r2SCAN+rVV10 gives the KNbSe2 (110) surface (Cm, No. 8) a surface energy per unit area of 0.52 J/m². r²SCAN gives the Fe4Mn3 (107) surface (I4/mmm, No. 139) a surface energy per unit area of 2.21 J/m². r2SCAN+rVV10 gives the AcCl3 (10-10) surface (P63/m, No. 176) (outermost layer Cl, subsurface Cl and Ac) a surface energy per unit area of 0.31 J/m². PBEsol gives the orthorhombic GeMgN2 (210) surface (Pna21, No. 33) a surface energy per unit area of 1.91 J/m².